[DFT (PBEsol)] δ-Al3Ni2: c-axis resistivity–mean free path product = 18.32 10⁻¹⁶ Ω m²
[DFT (PBEsol)] L11 PtCu in R-3m, +3% biaxial strain in the (0001) plane: c-axis resistivity–mean free path product = 18.04 10⁻¹⁶ Ω m², energy difference ΔE with respect to the unstrained lattice = 27.63 meV per atom, mean in-plane normal stress in the tension-positive convention = 10.50 GPa